formula	space group	system	functional	coherence fraction κC/κL at room temperature (MLIP, BTE, one element's mass changed) [%]	Γ_4ph/Γ_total of heat-carrying modes (300 K, MLIP-based BTE, modified mass for one element) [%]	mean free path above which phonons carry half of the heat at room temperature (Boltzmann transport equation, machine-learned potential, altered mass for one element) [nm]	κ_lat(300 K) along the a axis from the BTE with MLIP force constants and mass substitution on one element [W m-1 K-1]	b-axis lattice thermal conductivity κ_lat at room temperature with mass substitution on one element (machine-learned interatomic potential, phonon BTE) [W m-1 K-1]	lattice thermal conductivity along the c axis at room temperature (BTE, machine-learning potential) with the atomic mass of one element changed [W m-1 K-1]
PtHfO₄	Cmmm	temperature: 300, mass of: Pt, mass: 28.0	Boltzmann equation in PET-MAD, on a structure that the potential relaxed and DFT didn't, with Pt's mass set to 28	0.41	4.7	104.7	33.48	22.33	59.99